Formula; Symmetry; Functional; Remark; ΔH_f [eV per atom]
NbCo3Ga2; P4/mmm; DFT-r2SCAN; -; -0.18
SrCa3S2Cl4; Pm; PET-OMat-S+D3(BJ) (machine-learned potential); -; -2.54
Li2ReBr6; P-31m; rVV10; not the ground state; -1.13
InGaS3; Pnnm; r²SCAN+rVV10; -; -0.80
Sr3Pt3Si; C2/m; DFT-r2SCAN; -; -0.93
W2AlSi3; P4mm; DFT-PBEsol; -; -0.37
Ta3NbAu6; Amm2; DFT-r2SCAN; -; -0.09
Rb3K3Te4Se2; P-62m; r²SCAN+rVV10; -; -1.03
Rh5IrGa6; Immm; DFT-r2SCAN; -; -0.68
Ru2P3; C2/m; r²SCAN+rVV10; -; -0.55
SnGe5Si; P21; DFT-r2SCAN; -; 0.04
ScZr4C4O; I4/mmm; DFT-r2SCAN; -; -1.47